compound	symmetry	functional	bulk modulus B0 [GPa]
Sr3NiRh2O9	P-3m1	r2SCAN+U	161
Co3Pt	I4/mmm	MACE-MPA-0 (machine-learned potential)	221
chalcopyrite GaAs0.5P0.5	-	r2SCAN	80
ZrGa3	I4/mmm	r2SCAN	109
Zr4AgAuC2	Amm2	r2SCAN	153
SrRhAl2	Cmcm	r2SCAN	60
Ba2Ni17	R-3m	r2SCAN	119
(NH4)2(H3PO4)(SO4)	Pc	r2SCAN+rVV10	26
Zr4TiC2N3	C2/m	r2SCAN	251
NiInCr4Se8	F-43m	r2SCAN	73
La2RhAu	Amm2	r2SCAN	72
Mg4SnN4	P-1	r2SCAN	119
Ca2TaPt4Ga3	P-4m2	r2SCAN	127
La12ScAl3	P4/mmm	r2SCAN	37
AuAl7	Fm-3m	r2SCAN	104
Mg2Tc3Ge	P6_3/mmc	PBEsol	163
Y2MnIr3	P63/mmc	r2SCAN	168
SrLaScTiO6	Pc	r2SCAN+U	174
MnMo2O8	P-1	r2SCAN+U+rVV10	44
LiCuFeSnS4	I-4	r2SCAN+U	57
MgAl2GeO6	R3	SevenNet-l3i5 (machine-learned potential)	196
Ca3P2	C2/m	r2SCAN+rVV10	44
ZrPd2Zn	Pmmn	r2SCAN	158
Ba4Zr3O10	I4/mmm	r2SCAN	138